Simulation summary

film of Mo3Ga(100) (Pm-3n) on CdS(11-20) (P6_3mc); r2SCAN+rVV10; shortest distance across: 2.38 Å; interface dipole: -1.08 eV
film of YSi(111) (Cmcm) on InGa3N4(010) (Cm) [wurtzite (11-20)]; r2SCAN+rVV10; shortest distance across: 1.87 Å; interface dipole: -0.48 eV
film of MoTe2(001) (P2_1/m) on CsHgF3(110) (Pm-3m); r2SCAN+rVV10; shortest distance across: 2.96 Å; interface dipole: -0.696 eV
film of ScPt3(110) (Pm-3m) on CrN(100) (Fm-3m); r2SCAN+rVV10; shortest distance across: 2.08 Å; interface dipole: 1.14 eV